r2SCAN with HSE06 band edges gives As on Si's site in Bi2Si3O9 (P63/m) (in the growth that favours it most) an E_form (EF at midgap) of 0.88 eV.
r2SCAN with HSE06 band edges gives a Cu-on-Cd antisite in stannite Cu2CdSnSe4 (in the growth environment that most promotes this defect) an E_form (EF at midgap) of 0.35 eV.